Simulation summary

Compound; Space group; Method; Result
tetragonal AcOBr (actinium oxybromide); #129; DFT-r2SCAN; "rms displacement along one axis at 298 K (Ac) 0.079 Å; rms displacement along one axis at 298 K (O) 0.090 Å; rms displacement along one axis at 298 K (Br) 0.110 Å"
tetragonal Ag2MgSnSe4 (silver magnesium tin selenide); #82; r2SCAN+rVV10; "rms displacement along one axis at 298 K (Ag) 0.214 Å; rms displacement along one axis at 298 K (Mg) 0.150 Å; rms displacement along one axis at 298 K (Sn) 0.125 Å; rms displacement along one axis at 298 K (Se) 0.151 Å"
trigonal ScBiTeO6; #163; DFT-r2SCAN; "rms displacement along one axis at 298 K (Bi) 0.082 Å; rms displacement along one axis at 298 K (Sc) 0.077 Å; rms displacement along one axis at 298 K (Te) 0.061 Å; rms displacement along one axis at 298 K (O) 0.087 Å"
scheelite-type UGeO4; -; r2SCAN+U; "rms displacement along one axis at 298 K (U) 0.061 Å; rms displacement along one axis at 298 K (Ge) 0.061 Å; rms displacement along one axis at 298 K (O) 0.080 Å"
trigonal SrCa2N2 (strontium calcium nitride); #164; DFT-r2SCAN; "rms displacement along one axis at 298 K (Sr) 0.125 Å; rms displacement along one axis at 298 K (Ca) 0.100 Å; rms displacement along one axis at 298 K (N) 0.107 Å"
Cs4Pa3O10; I4/mmm; DFT-r2SCAN; "rms displacement along one axis at 298 K (Cs) 0.104 Å; rms displacement along one axis at 298 K (Pa) 0.062 Å; rms displacement along one axis at 298 K (O) 0.103 Å"
rhombohedral Zr8C5N3; #166; DFT-r2SCAN; "rms displacement along one axis at 298 K (Zr) 0.052 Å; rms displacement along one axis at 298 K (C) 0.060 Å; rms displacement along one axis at 298 K (N) 0.063 Å"
β-zirconium molybdate; -; DFT-r2SCAN; "rms displacement along one axis at 298 K (Zr) 0.065 Å; rms displacement along one axis at 298 K (Mo) 0.079 Å; rms displacement along one axis at 298 K (O) 0.107 Å"
orthorhombic Mn2SnS4 (manganese tin sulfide); #65; DFT-r2SCAN; "rms displacement along one axis at 298 K (Mn) 0.111 Å; rms displacement along one axis at 298 K (Sn) 0.087 Å; rms displacement along one axis at 298 K (S) 0.090 Å"
trigonal Na3InCl6 (sodium indium chloride); #163; r2SCAN+rVV10; "rms displacement along one axis at 298 K (Na) 0.167 Å; rms displacement along one axis at 298 K (In) 0.137 Å; rms displacement along one axis at 298 K (Cl) 0.162 Å"
rhombohedral LuCuO2 (lutetium copper oxide); #166; DFT-r2SCAN; "rms displacement along one axis at 298 K (Lu) 0.081 Å; rms displacement along one axis at 298 K (Cu) 0.117 Å; rms displacement along one axis at 298 K (O) 0.083 Å"
MnFeCoSi; F-43m; DFT-r2SCAN; "rms displacement along one axis at 298 K (Mn) 0.055 Å; rms displacement along one axis at 298 K (Fe) 0.057 Å; rms displacement along one axis at 298 K (Co) 0.057 Å; rms displacement along one axis at 298 K (Si) 0.062 Å"
tetragonal CaAg2Ge2 (calcium silver germanide); #139; DFT-r2SCAN; "rms displacement along one axis at 298 K (Ca) 0.109 Å; rms displacement along one axis at 298 K (Ag) 0.112 Å; rms displacement along one axis at 298 K (Ge) 0.099 Å"
monoclinic Mg2Te3 (magnesium telluride); #15; r2SCAN+rVV10; "rms displacement along one axis at 298 K (Mg) 0.147 Å; rms displacement along one axis at 298 K (Te) 0.125 Å"
β-SrCN2; R-3m; DFT-r2SCAN; "rms displacement along one axis at 298 K (Sr) 0.110 Å; rms displacement along one axis at 298 K (C) 0.106 Å; rms displacement along one axis at 298 K (N) 0.124 Å"
tetragonal Cu2AgPSe4; #121; DFT-r2SCAN; "rms displacement along one axis at 298 K (Ag) 0.179 Å; rms displacement along one axis at 298 K (Cu) 0.149 Å; rms displacement along one axis at 298 K (P) 0.095 Å; rms displacement along one axis at 298 K (Se) 0.117 Å"